Simulation summary

| Crystal | Symmetry | Theory | Result |
|---|---|---|---|
| Pb2Hg4CdF10 | P4/nmm, #129 | r²SCAN | volume of the conventional unit cell 589.2 Å³; number of formula units Z 2 |
| MgCd2WO6 | R3, #146 | r²SCAN | conventional cell volume (hexagonal axes) 348.0 Å³; number of formula units Z 3 |
| Ta2VO6 | P4_2/mnm, #136 | r2SCAN+U | unit cell volume 208.8 Å³; number of atoms in the cell 18 |
| Sn7C | P-43m | optB88-vdW | conventional cell volume (Z = 1) 245.8 Å³ |